First-principles data

Compound & Space group & System & Method & E$_{vac}$ − E$_F$ [eV] \\
\hline
Sc4PtNi2Au & R-3m & (10-10) surface, 3.9 Å film & DFT (PBEsol) & 3.2 \\